We ran hybrid DFT (HSE06) on Zn₂PO₅H (No. 2) and found that its calculated minimum vertical gap between the valence and conduction bands is 5.51 eV.
We ran r²SCAN+rVV10 on ordered GeSe₀.₇₅S₀.₂₅ (No. 6) and found that its calculated minimum vertical gap between the valence and conduction bands is 1.14 eV.
When TaAu₂CsTe₄ (No. 3) is calculated with hybrid DFT (HSE06), the calculated minimum vertical gap between the valence and conduction bands is 1.93 eV.
When CaCu3(OH)6Cl2 (C2) is calculated with r²SCAN+rVV10, the calculated minimum vertical gap between the valence and conduction bands is 1.62 eV.
We ran hybrid DFT (HSE06) on RbAuBrCl2 (P4/m) and found that its calculated minimum vertical gap between the valence and conduction bands is 0.35 eV.
When LuFrSiS₄ (No. 19) is calculated with HSEsol, the calculated minimum vertical gap between the valence and conduction bands is 3.99 eV, the crystal density is 5.01 g/cc and the energy above the convex hull of competing phases is -63 meV/atom.
When YAlO3 (Imma) is calculated with hybrid DFT (HSE06), the calculated minimum vertical gap between the valence and conduction bands is 6.02 eV.
We ran hybrid DFT (HSE06) on TiSrGeO₅ (No. 15) and found that its calculated minimum vertical gap between the valence and conduction bands is 4.54 eV.
We ran DFT (r2SCAN) on Cs2MgF4 (I4/mmm) and found that its calculated minimum vertical gap between the valence and conduction bands is 7.47 eV.
We ran r²SCAN+rVV10 on CuCl₂ (No. 14) and found that its calculated minimum vertical gap between the valence and conduction bands is 0.97 eV.
When ordered Mg₀.₂₅Zn₀.₇₅Se (No. 121) is calculated with hybrid DFT (HSE06), the calculated minimum vertical gap between the valence and conduction bands is 2.62 eV, the crystal density is 4.65 g/cc and the energy above the convex hull of competing phases is 10 meV/atom.
We ran hybrid DFT (HSE06) on TcO2F3 (P21/c) and found that its calculated minimum vertical gap between the valence and conduction bands is 4.34 eV.
When Nb3TeI7 (P63mc) is calculated with r²SCAN+rVV10, the calculated minimum vertical gap between the valence and conduction bands is 0.68 eV.
We ran hybrid DFT (HSE06) on PdNa₂Se₂ (No. 71) and found that its calculated minimum vertical gap between the valence and conduction bands is 1.84 eV.
When TlSbS₄ (No. 125) is calculated with hybrid DFT (HSE06), the calculated minimum vertical gap between the valence and conduction bands is 1.17 eV.
We ran r²SCANh on ordered LuTa₀.₄Nb₀.₆O₄ (No. 15) and found that its calculated minimum vertical gap between the valence and conduction bands is 5.14 eV, its crystal density is 8.62 g/cc and its energy above the convex hull of competing phases is 2 meV/atom.
We ran DFT (r2SCAN) on TiLi₆I₈ (No. 225) and found that its calculated minimum vertical gap between the valence and conduction bands is 1.12 eV.
When La₄CsSb₃Se₂ (No. 160) is calculated with hybrid DFT (HSE06), the calculated minimum vertical gap between the valence and conduction bands is 1.00 eV, the crystal density is 5.61 g/cc and the energy above the convex hull of competing phases is 19 meV/atom.
When SnNaP (No. 186) is calculated with hybrid DFT (HSE06), the calculated minimum vertical gap between the valence and conduction bands is 1.50 eV.
When KAlS₂O₈ (No. 147) is calculated with hybrid DFT (HSE06), the calculated minimum vertical gap between the valence and conduction bands is 8.26 eV.
We ran DFT (r2SCAN) on Fe₂RbS₃ (No. 63) and found that its calculated minimum vertical gap between the valence and conduction bands is 1.42 eV.
When SnCdSiO₅ (No. 15) is calculated with hybrid DFT (HSE06), the calculated minimum vertical gap between the valence and conduction bands is 4.27 eV, the crystal density is 5.71 g/cc and the energy above the convex hull of competing phases is 9 meV/atom.
When TaLuO₄ (No. 88) is calculated with r²SCANh, the calculated minimum vertical gap between the valence and conduction bands is 5.94 eV, the crystal density is 9.85 g/cc and the energy above the convex hull of competing phases is 15 meV/atom. Experiment gives TaLuO4 (phase not stated) a density of 9.75 g/cm³.
When IrAsI (No. 164) is calculated with hybrid DFT (HSE06), the calculated minimum vertical gap between the valence and conduction bands is 1.82 eV.
We ran hybrid DFT (HSE06) on FeCsF₄ (No. 121) and found that its calculated minimum vertical gap between the valence and conduction bands is 6.68 eV.
We ran hybrid DFT (HSE06) on YH2BO4 (Fdd2) and found that its calculated minimum vertical gap between the valence and conduction bands is 6.81 eV.
When ScTlFr₂Cl₆ (No. 225) is calculated with HSEsol, the calculated minimum vertical gap between the valence and conduction bands is 4.61 eV, the calculated fundamental gap including spin–orbit effects is 4.47 eV, the crystal density is 4.53 g/cc and the energy above the convex hull of competing phases is 0 meV/atom.
We ran hybrid DFT (HSE06) on TiBa₃O₅ (No. 140) and found that its calculated minimum vertical gap between the valence and conduction bands is 4.17 eV.
We ran hybrid DFT (HSE06) on ErCsS₂ (No. 166) (remark: 4f levels left out) and found that its calculated minimum vertical gap between the valence and conduction bands is 3.69 eV.
We ran DFT (r2SCAN) on CoO₂H (No. 31) and found that its calculated minimum vertical gap between the valence and conduction bands is 1.58 eV.
When CaMg3Te4 (Pmn21) is calculated with HSEsol, the calculated minimum vertical gap between the valence and conduction bands is 3.19 eV, the calculated fundamental gap including spin–orbit effects is 2.97 eV, the crystal density is 3.66 g/cc and the energy above the convex hull of competing phases is 83 meV/atom.
We ran HSEsol on CuSiB6 (Pbca) and found that its calculated minimum vertical gap between the valence and conduction bands is 1.92 eV, its crystal density is 3.73 g/cc and its energy above the convex hull of competing phases is 35 meV/atom.